DFT results

Crystal & Theory & Electron conductivity effective mass (HSE06) [mₑ] \\
\hline
zinc-blende copper(I) iodide & a thermal average over PBEsol's bands (fitted to HSE06's) & 0.208 \\